We ran HSE06 hybrid DFT on K3As4OBr2Cl4F7 in P1, #1 and found that its theoretical direct band gap is 4.65 eV, its theoretical band-gap energy (incl. SOC) is 4.58 eV, its mass density is 2.65 g cm⁻³ and its E_compound − E_competing phases is 20 meV per atom.